Simulation summary

Crystal & Space group & Theory & Result \\
\hline
CoGaAl$_{2}$ & #63 & r2SCAN meta-GGA & unit cell volume 220.8 Å³; number of formula units Z 4; volume per atom 13.80 Å³ \\
ZrSSe & #187 & PBE+D3(BJ) & unit cell volume (6 atoms) 136.5 Å³ \\
scheelite-type PbWO$_{4}$ & #88 & PBE0 & unit cell volume (Z = 4) 366.0 Å³; volume per atom 15.25 Å³ \\
HfCr2 & P63/mmc & PET-OMat-S (machine-learned potential) & unit cell volume 178.2 Å³; number of atoms in the cell 12 \\